Computed values

* InLuO3 (Cmcm): PBEsol unit-cell volume 240.2 Å³, number of formula units Z 4, volume per atom 12.01 Å³